Compound & Functional & Remark & Result \\
\hline
HfRu on amorphous ZrO2 & r2SCAN with HSE06 band edges & a learned potential made the glass; doubtful & p-type Schottky barrier 4.04 eV \\
Tc3Ta on amorphous ZrO2 & r2SCAN with HSE06 band edges & a learned potential made the glass; doubtful & p-type Schottky barrier 3.833 eV \\
Sc$_3$Os/zirconia interface & r2SCAN with HSE06 band edges & a learned potential made the glass; doubtful & p-type Schottky barrier 4.347 eV \\
Fm$\bar{3}$m cobalt(100)/Cmc2$_1$ bismuth metasilicate (100) & r2SCAN+rVV10 with HSE06 band edges & this method failed a lab check: a barrier's change between two metals on one substrate & p-type Schottky barrier 2.41 eV \\
AuMo/alumina interface & r2SCAN with HSE06 band edges & a learned potential made the glass; doubtful & p-type Schottky barrier 3.907 eV \\
Si$_x$Ti$_{1-x}$O$_2$ (x = 0.8) on a molybdenum diselenide monolayer substrate & r2SCAN with hybrid band edges & a learned potential made the glass; this method failed its lab check & barrier height for holes going from MoSe$_2$ to Si$_{0.8}$Ti$_{0.2}$O$_2$ 4.698 eV \\
crystalline PdRu/hafnium oxide interface & r2SCAN with HSE06 band edges & a learned potential made the glass; doubtful & p-type Schottky barrier 3.095 eV \\
Nb$_3$Si/zirconia interface & r2SCAN with HSE06 band edges & a learned potential made the glass; doubtful & p-type Schottky barrier 3.971 eV \\
crystalline Ag$_3$Ru/alumina interface, with 2 interfacial O atoms per nm² & r2SCAN with HSE06 band edges & a learned potential made the glass; doubtful & p-type Schottky barrier 3.105 eV \\
MnW/zirconia interface & r2SCAN with HSE06 band edges & a learned potential made the glass; doubtful & p-type Schottky barrier 3.85 eV \\
FeW on amorphous SiO2 & r2SCAN with HSE06 band edges & a learned potential made the glass; doubtful & p-type Schottky barrier 5.01 eV \\
Mg$_{0.9}$Al$_{0.1}$O$_{0.64}$N$_{0.27}$ on a 4H-SiC substrate & r2SCAN with hybrid band edges & a learned potential made the glass & barrier height for holes going from 4H-SiC to Mg$_{0.9}$Al$_{0.1}$O$_{0.64}$N$_{0.27}$ 1.35 eV \\